Calculated properties

Sr3Pd4Bi2 in C2/m, monoclinic by r2SCAN+rVV10 -> unscreened plasma frequency 2.95 eV, vF,rms 6.56 ×10⁵ m/s, interconnect figure of merit ρλ 38.7 ×10⁻¹⁶ Ω m², smallest intraband plasma frequency 0.40 eV, ħω_p (max) 4.45 eV, figure of merit ρλ along the optimal transport axis 18.1 ×10⁻¹⁶ Ω m²
GdYbAg2 in Fm-3m by r2SCAN -> unscreened plasma frequency 4.34 eV, vF,rms 4.28 ×10⁵ m/s, interconnect figure of merit ρλ 12.0 ×10⁻¹⁶ Ω m²
SrAcZn2 in Fm-3m, cubic by r2SCAN -> unscreened plasma frequency 4.65 eV, vF,rms 6.73 ×10⁵ m/s, interconnect figure of merit ρλ 16.1 ×10⁻¹⁶ Ω m²
GaAl14Si in Amm2, orthorhombic by r2SCAN -> unscreened plasma frequency 9.30 eV, vF,rms 11.9 ×10⁵ m/s, interconnect figure of merit ρλ 7.21 ×10⁻¹⁶ Ω m², smallest intraband plasma frequency 8.97 eV, ħω_p (max) 9.72 eV, figure of merit ρλ along the optimal transport axis 7.01 ×10⁻¹⁶ Ω m²